r²SCAN run on MgSiAsP in I212121, at 300 K finished: lattice thermal conductivity along the a axis = 18 W m-1 K-1, κ_L,b = 19 W m-1 K-1, lattice thermal conductivity along the c axis = 16 W m-1 K-1
optB86b-vdW run on LiPd2Sn in Fm-3m finished: wavenumber of the lowest-lying optical phonon at the Brillouin zone centre (negative if imaginary) = 116.8 cm-1